Al5Co2MnPtIr in Pm was studied in TPSS, where its total spin moment equals 0.41 μB/formula unit. As<sub>2</sub>SrZn in Pnma was studied in DFT-r2SCAN, where its total spin moment equals 0.00 μB/formula unit. Within DFT-r2SCAN, Mn<sub>7</sub>S<sub>8</sub>Sc in Fm-3m (remark: the magnetic order is undecided) is found to have a total spin moment of 0.00 μB/formula unit. Within DFT-r2SCAN, Mo<sub>2</sub>O<sub>10</sub>Rb<sub>2</sub>W in P2<sub>1</sub>2<sub>1</sub>2<sub>1</sub> is found to have a total spin moment of 0.00 μB/formula unit.